Computed values

Q: What does r2SCAN+rVV10 shifted to the HSE06 gap give for C8H16N2O6 in P21/c?
A: The refractive index at long wavelengths is 1.69, the electronic permittivity is 2.87, the refractive index at 589 nm is 1.73, the birefringence at long wavelengths is 0.118, the birefringence at 589 nm is 0.135 and the Abbe number is 25.